Sn3Ge (P-4m2), Ge 3d5/2 core level | HSE (remark: The crystal has few states at the Fermi level, so the lifted electron may raise that level in the supercell, and the energy with it. In r2SCAN such crystals' lines lay up to 0.8 eV above those with the electron taken out) | binding energy relative to the Fermi level: 29.04 eV
VTiN2 (P4/mmm), N 1s core level, reference: TiN, in space group 225 | r²SCAN | binding energy relative to the Fermi level: 397.00 eV | ΔBE: -0.17 eV | initial-state component of the XPS chemical shift: -0.15 eV | final-state contribution to the core-level shift: -0.02 eV